ZnLa2BaS5 [I4/mcm] by r²SCAN -> average Bader volume of Ba 26.7 Å3, average Bader volume of La 20.4 Å3, average Bader volume of Zn 12.4 Å3, average Bader volume of S 27.9 Å3
Bi4PtMg10 [I4/m] by r²SCAN+rVV10 -> average Bader volume of Mg 8.5 Å3, average Bader volume of Pt 66.6 Å3, average Bader volume of Bi 61.3 Å3
Si3O2Cl8 [Pnma] by r²SCAN+rVV10 -> average Bader volume of Si 3.7 Å3, average Bader volume of O 17.6 Å3, average Bader volume of Cl 34.7 Å3
stillwellite-type PrGeBO5 [P3_1] by r²SCAN -> average Bader volume of Pr 17.0 Å3, average Bader volume of Ge 7.9 Å3, average Bader volume of B 1.2 Å3, average Bader volume of O 13.9 Å3